DFT results

At the r2SCAN level, triclinic Ca8Mg7Ge9O32 in P1 shows a volume of the unit cell of 727.4 Å³, a number of atoms in the cell of 56 and a volume per atom of 12.99 Å³.
At the r2SCAN level, triclinic ordered LiCdBr0.5Cl2.5 in P1 shows a volume of the unit cell of 224.4 Å³ and a number of atoms in the cell of 10.
At the MACE-MPA-0 (machine-learned potential) level, tetragonal LuCo2GeSi in I4mm shows a volume of the unit cell (10 atoms) of 148.6 Å³.
At the MACE-MPA-0 (machine-learned potential) level, monoclinic SnSi5Ge8 in Cm shows a volume of the unit cell (28 atoms) of 639.6 Å³ and a volume per atom of 22.84 Å³.
According to r2SCAN, tetragonal Ni2Al3 in I4/mmm has a volume of the unit cell (10 atoms) of 124.7 Å³ and a volume per atom of 12.47 Å³.
At the r2SCAN level, Cr2C in P-3m1 shows a volume of the unit cell of 30.33 Å³ and a number of formula units Z of 1.
According to PBEsol, FeCN2 in P-6m2 has a volume of the unit cell (Z = 2) of 77.32 Å³.
At the r2SCAN level, Cu3Pd2O5 in P42/m shows a volume of the unit cell (20 atoms) of 228.0 Å³.